Within r2SCAN, RuSrPH [P4/nmm, #129] is found to have an energy above the hull (EAH) of 3 meV/atom, a cohesive energy of 4.39 eV per atom, a D(E_F) of 0.22 per eV per atom, a Sommerfeld parameter γ from the bare DOS at E_F of 2.12 mJ/(mol K²) and a mass per unit volume of 5.32 g/cm^3.
IrMnBiO6 [P42nm, #102] was studied in r²SCAN+U, where its energy above the hull (EAH) equals 97 meV/atom, its D(E_F) equals 0.13 per eV per atom, its Sommerfeld parameter γ from the bare DOS at E_F equals 2.70 mJ/(mol K²), its mass per unit volume equals 8.60 g/cm^3 and its formation energy E_f calculated with spin–orbit coupling (SOC) equals -1.241 eV per atom.
Within r2SCAN, Au2Sr4N [I4/mmm, #139] is found to have an energy above the hull (EAH) of 72 meV/atom, a cohesive energy of 3.38 eV per atom, a D(E_F) of 0.42 per eV per atom, a Sommerfeld parameter γ from the bare DOS at E_F of 7.00 mJ/(mol K²), a mass per unit volume of 6.11 g/cm^3 and a formation energy E_f calculated with spin–orbit coupling (SOC) of -0.686 eV per atom.
Ni2Ca2Sr [C2/c, #15] was studied in r2SCAN, where its energy above the hull (EAH) equals 131 meV/atom, its cohesive energy equals 3.01 eV per atom, its D(E_F) equals 0.70 per eV per atom, its Sommerfeld parameter γ from the bare DOS at E_F equals 8.30 mJ/(mol K²) and its mass per unit volume equals 3.39 g/cm^3.
Within r2SCAN, UNi2Cs2S4 [C2/m, #12] is found to have an energy above the hull (EAH) of 34 meV/atom, a cohesive energy of 4.36 eV per atom, a D(E_F) of 0.45 per eV per atom, a Sommerfeld parameter γ from the bare DOS at E_F of 9.45 mJ/(mol K²), a mass per unit volume of 5.66 g/cm^3 and a formation energy E_f calculated with spin–orbit coupling (SOC) of -1.258 eV per atom.
Ag5TeO4 [C2/m] was studied in r2SCAN, where its energy above the hull (EAH) equals 83 meV/atom, its cohesive energy equals 3.20 eV per atom, its D(E_F) equals 0.10 per eV per atom, its Sommerfeld parameter γ from the bare DOS at E_F equals 2.2 mJ/(mol K²), its mass per unit volume equals 8.25 g/cm^3 and its formation energy E_f calculated with spin–orbit coupling (SOC) equals -0.397 eV per atom.
Pt3Cs2O8 [C2/m, #12] was studied in r2SCAN, where its energy above the hull (EAH) equals 0.0 meV/atom, its cohesive energy equals 4.05 eV per atom, its D(E_F) equals 0.10 per eV per atom, its Sommerfeld parameter γ from the bare DOS at E_F equals 3.0 mJ/(mol K²), its mass per unit volume equals 7.24 g/cm^3 and its formation energy E_f calculated with spin–orbit coupling (SOC) equals -0.911 eV per atom.
Within r2SCAN, Y4MgRuZn2 [R-3m] is found to have an energy above the hull (EAH) of 22 meV/atom, a cohesive energy of 3.75 eV per atom, a D(E_F) of 0.58 per eV per atom, a Sommerfeld parameter γ from the bare DOS at E_F of 10.96 mJ/(mol K²) and a mass per unit volume of 5.57 g/cm^3.
Within r2SCAN, Fr2KAm2Si4O14 [Cmmm] is found to have an energy above the hull (EAH) of 0.0 meV/atom, a D(E_F) of 0.03 per eV per atom, a Sommerfeld parameter γ from the bare DOS at E_F of 1.8 mJ/(mol K²), a mass per unit volume of 5.83 g/cm^3 and a formation energy E_f calculated with spin–orbit coupling (SOC) of -2.852 eV per atom.
Within r2SCAN, Rh5Ca2Si4 [Fmmm, #69] is found to have an energy above the hull (EAH) of 80 meV/atom, a cohesive energy of 5.49 eV per atom, a D(E_F) of 0.44 per eV per atom, a Sommerfeld parameter γ from the bare DOS at E_F of 11.6 mJ/(mol K²) and a mass per unit volume of 6.27 g/cm^3.
RhFe2 [Cmcm, #63] was studied in r2SCAN, where its energy above the hull (EAH) equals 9 meV/atom, its cohesive energy equals 5.11 eV per atom, its D(E_F) equals 0.39 per eV per atom, its Sommerfeld parameter γ from the bare DOS at E_F equals 2.73 mJ/(mol K²) and its mass per unit volume equals 9.22 g/cm^3.
Within r2SCAN, Zn6AuCo [P4/mmm, #123] is found to have an energy above the hull (EAH) of 65 meV/atom, a cohesive energy of 2.18 eV per atom, a D(E_F) of 0.24 per eV per atom, a Sommerfeld parameter γ from the bare DOS at E_F of 4.48 mJ/(mol K²), a mass per unit volume of 9.74 g/cm^3 and a formation energy E_f calculated with spin–orbit coupling (SOC) of -0.063 eV per atom.
Fe4MoZr [F-43m, #216] was studied in r2SCAN, where its energy above the hull (EAH) equals 130 meV/atom, its cohesive energy equals 4.98 eV per atom, its D(E_F) equals 0.80 per eV per atom, its Sommerfeld parameter γ from the bare DOS at E_F equals 11.34 mJ/(mol K²) and its mass per unit volume equals 8.12 g/cm^3.
Ho3Ni6Ga2 [Im-3m] was studied in r2SCAN, where its energy above the hull (EAH) equals 0.0 meV/atom, its D(E_F) equals 0.61 per eV per atom, its Sommerfeld parameter γ from the bare DOS at E_F equals 15.8 mJ/(mol K²) and its mass per unit volume equals 9.64 g/cm^3.
Within r2SCAN, AlGaPdNi [P4mm, #99] is found to have an energy above the hull (EAH) of 50 meV/atom, a cohesive energy of 4.41 eV per atom, a D(E_F) of 0.34 per eV per atom, a Sommerfeld parameter γ from the bare DOS at E_F of 3.20 mJ/(mol K²) and a mass per unit volume of 8.31 g/cm^3.
Y2CoAl3 [R-3m] was studied in r2SCAN, where its energy above the hull (EAH) equals 32 meV/atom, its cohesive energy equals 4.42 eV per atom, its D(E_F) equals 0.53 per eV per atom, its Sommerfeld parameter γ from the bare DOS at E_F equals 7.50 mJ/(mol K²) and its mass per unit volume equals 4.63 g/cm^3.
Within r2SCAN, Th2PbC [R-3m] is found to have an energy above the hull (EAH) of 8 meV/atom, a cohesive energy of 6.08 eV per atom, a D(E_F) of 0.50 per eV per atom, a Sommerfeld parameter γ from the bare DOS at E_F of 4.68 mJ/(mol K²), a mass per unit volume of 11.09 g/cm^3 and a formation energy E_f calculated with spin–orbit coupling (SOC) of -0.530 eV per atom.
Within r2SCAN, Mn3CoAl4 [P4/mmm] is found to have an energy above the hull (EAH) of 10 meV/atom, a cohesive energy of 3.97 eV per atom, a D(E_F) of 0.36 per eV per atom, a Sommerfeld parameter γ from the bare DOS at E_F of 6.88 mJ/(mol K²) and a mass per unit volume of 5.21 g/cm^3.
Within r2SCAN, Zn3Pd5La2 [Ibam, #72] is found to have an energy above the hull (EAH) of 54 meV/atom, a cohesive energy of 3.98 eV per atom, a D(E_F) of 0.48 per eV per atom, a Sommerfeld parameter γ from the bare DOS at E_F of 11.2 mJ/(mol K²) and a mass per unit volume of 8.81 g/cm^3.
Sc3Ni2Rh [P4/mmm] was studied in r2SCAN, where its energy above the hull (EAH) equals 6 meV/atom, its cohesive energy equals 5.13 eV per atom, its D(E_F) equals 0.53 per eV per atom, its Sommerfeld parameter γ from the bare DOS at E_F equals 7.50 mJ/(mol K²) and its mass per unit volume equals 6.17 g/cm^3.
Within r2SCAN, Co3Fe5 [Immm, #71] is found to have an energy above the hull (EAH) of 1 meV/atom, a cohesive energy of 4.87 eV per atom, a D(E_F) of 0.32 per eV per atom, a Sommerfeld parameter γ from the bare DOS at E_F of 6.00 mJ/(mol K²) and a mass per unit volume of 8.25 g/cm^3.
Within r2SCAN, AlNiCe [P-62m, #189] is found to have an energy above the hull (EAH) of 0.0 meV/atom, a cohesive energy of 4.62 eV per atom, a D(E_F) of 0.64 per eV per atom, a Sommerfeld parameter γ from the bare DOS at E_F of 4.50 mJ/(mol K²) and a mass per unit volume of 6.84 g/cm^3.
HfAgAuZn [F-43m] was studied in r2SCAN, where its energy above the hull (EAH) equals 91 meV/atom, its cohesive energy equals 3.79 eV per atom, its D(E_F) equals 0.34 per eV per atom, its Sommerfeld parameter γ from the bare DOS at E_F equals 3.20 mJ/(mol K²), its mass per unit volume equals 13.16 g/cm^3 and its formation energy E_f calculated with spin–orbit coupling (SOC) equals -0.279 eV per atom.
Ga2Ag7Mg3 [I4/mmm, #139] was studied in r2SCAN, where its energy above the hull (EAH) equals 8 meV/atom, its cohesive energy equals 2.69 eV per atom, its D(E_F) equals 0.25 per eV per atom, its Sommerfeld parameter γ from the bare DOS at E_F equals 7.0 mJ/(mol K²) and its mass per unit volume equals 7.79 g/cm^3.
Pd12Fe3Cr [P4/mmm, #123] was studied in r2SCAN, where its energy above the hull (EAH) equals 11 meV/atom, its cohesive energy equals 4.32 eV per atom, its D(E_F) equals 0.67 per eV per atom, its Sommerfeld parameter γ from the bare DOS at E_F equals 25.1 mJ/(mol K²) and its mass per unit volume equals 10.72 g/cm^3.
Cu2Pd5Hf [I4/mmm, #139] was studied in r2SCAN, where its energy above the hull (EAH) equals 0.0 meV/atom, its cohesive energy equals 4.85 eV per atom, its D(E_F) equals 0.17 per eV per atom, its Sommerfeld parameter γ from the bare DOS at E_F equals 3.20 mJ/(mol K²), its mass per unit volume equals 11.97 g/cm^3 and its formation energy E_f calculated with spin–orbit coupling (SOC) equals -0.512 eV per atom.
Mn3CrV [Cmcm, #63] was studied in r2SCAN, where its energy above the hull (EAH) equals 0.0 meV/atom, its cohesive energy equals 3.67 eV per atom, its D(E_F) equals 0.37 per eV per atom, its Sommerfeld parameter γ from the bare DOS at E_F equals 4.40 mJ/(mol K²) and its mass per unit volume equals 6.31 g/cm^3.
Au9AgPd2 [P4/mmm, #123] was studied in r2SCAN, where its energy above the hull (EAH) equals 3 meV/atom, its cohesive energy equals 3.57 eV per atom, its D(E_F) equals 0.35 per eV per atom, its Sommerfeld parameter γ from the bare DOS at E_F equals 10.0 mJ/(mol K²), its mass per unit volume equals 17.02 g/cm^3 and its formation energy E_f calculated with spin–orbit coupling (SOC) equals -0.083 eV per atom.
Ir3Fe [Pm-3m, #221] was studied in r2SCAN, where its energy above the hull (EAH) equals 31 meV/atom, its cohesive energy equals 6.59 eV per atom, its D(E_F) equals 0.93 per eV per atom, its Sommerfeld parameter γ from the bare DOS at E_F equals 8.80 mJ/(mol K²), its mass per unit volume equals 19.05 g/cm^3 and its formation energy E_f calculated with spin–orbit coupling (SOC) equals -0.088 eV per atom. In the lab, Ir3Fe (Pm-3m) shows a density of 19.3 g/cm³ (chengdeite, X-ray density).
Within r²SCAN+rVV10, Bi9La2Sr [P4/mmm, #123] is found to have an energy above the hull (EAH) of 27 meV/atom, a cohesive energy of 3.37 eV per atom, a D(E_F) of 0.55 per eV per atom, a Sommerfeld parameter γ from the bare DOS at E_F of 15.5 mJ/(mol K²), a mass per unit volume of 10 g/cm^3 and a formation energy E_f calculated with spin–orbit coupling (SOC) of -0.588 eV per atom.
BiIn2SnSe4 [P2/m] was studied in r²SCAN+rVV10, where its energy above the hull (EAH) equals 98 meV/atom, its cohesive energy equals 3.21 eV per atom, its D(E_F) equals 0.34 per eV per atom, its Sommerfeld parameter γ from the bare DOS at E_F equals 6.48 mJ/(mol K²), its mass per unit volume equals 6.79 g/cm^3 and its formation energy E_f calculated with spin–orbit coupling (SOC) equals -0.430 eV per atom.
Within r2SCAN, Al2ZnMo [I4/mmm, #139] is found to have an energy above the hull (EAH) of 0.0 meV/atom, a cohesive energy of 3.87 eV per atom, a D(E_F) of 0.07 per eV per atom, a Sommerfeld parameter γ from the bare DOS at E_F of 0.64 mJ/(mol K²) and a mass per unit volume of 6.11 g/cm^3.